Calculated properties

r2SCAN meta-GGA predicts that Hf2NiZnN (space group P4/nmm, no. 129) has a calculated band gap with spin-orbit coupling of 0.00 eV.
r2SCAN meta-GGA gives Pd2Si on AlP(001) an interface energy of 0.97 J/m².
r2SCAN+U predicts that Sr4NiRh3O12 (space group Im-3m, no. 229) has a permittivity at 633 nm (ε1) of 1.8 and a permittivity at 633 nm (ε2) of 9.1.
r2SCAN meta-GGA gives Sc5MoN6 (space group C2/m) a volume of 11.1 Å³/atom.
r2SCAN meta-GGA predicts that crystalline Ta3Mo on amorphous Al2O3 (remark: a learned potential made the glass) has a work function of the parted electrode of 4.704 eV and a unrelaxed work of separation of 2.768 J/m².
HSE06 hybrid DFT predicts that V on La's site in LaV3O9 (space group P21/m) has a transition level above valence band (+2/+1) of 1.67 eV, a transition level below conduction band (+2/+1) of 2.53 eV, a transition level above valence band (+1/0) of 2.30 eV, a transition level below conduction band (+1/0) of 1.90 eV, a transition level above valence band (0/-1) of 2.40 eV and a transition level below conduction band (0/-1) of 1.80 eV.
r2SCAN meta-GGA predicts that Sc3Zr3RuTe2 (space group P-62m, no. 189) has a formation energy of -0.69 eV/atom.
r2SCAN+U shifted to the HSE06 gap predicts that Cs2LiV3F12 (space group R-3) has a refractive index at 589 nm (across c) of 1.53 and a refractive index at 589 nm (along c) of 1.57.
r2SCAN meta-GGA gives Ag4Bi2O5 (space group Pnna, no. 52) a highest polar longitudinal frequency of 594 cm-1.
r2SCAN meta-GGA gives Hf3IrAl3Si2 (space group P-62m, no. 189) a formation energy of -0.76 eV/atom.
GAM predicts that LaIrGe2 (space group Cmcm) (remark: doubtful: it includes the strain energy of another functional's geometry) has a formation energy of -0.52 eV/atom.
HSE06 hybrid DFT predicts that Rb3Mn2F7 (space group I4/mmm, no. 139) has a sizes of the largest moments within atomic spheres (Mn) of 4.25 μB.